Calculated properties

[DFT-r2SCAN] CsNdCuTe3 (space group Cmc21): energy width of the hyperbolic regime = 0.32 eV, CIELAB chroma C*ab = 10, L* = 54, a* (redness/greenness) = 1, b* = -10, lowest of the three principal plasma energies = 0.41 eV
[DFT-r2SCAN] SrZn₃Al₂ (space group P6/mmm, no. 191): energy width of the hyperbolic regime = 0.00 eV, CIELAB chroma C*ab = 3, L* = 85, a* (redness/greenness) = 1, b* = -3, lowest of the three principal plasma energies = 5.22 eV
[r²SCAN+rVV10] Ga₃S (space group R3̄m, no. 166): energy width of the hyperbolic regime = 0.00 eV, CIELAB chroma C*ab = 1, L* = 86, a* (redness/greenness) = 1, b* = 0.0, lowest of the three principal plasma energies = 6.32 eV
[r²SCAN+rVV10] Sc₇P₃ (space group P6₃mc, no. 186): energy width of the hyperbolic regime = 0.00 eV, CIELAB chroma C*ab = 17, L* = 71, a* (redness/greenness) = 6, b* = 16, lowest of the three principal plasma energies = 0.93 eV
[DFT-r2SCAN] CuAg7 (space group P4/mmm): energy width of the hyperbolic regime = 0.00 eV, CIELAB chroma C*ab = 11, L* = 97, a* (redness/greenness) = -1, b* = 11, lowest of the three principal plasma energies = 8.84 eV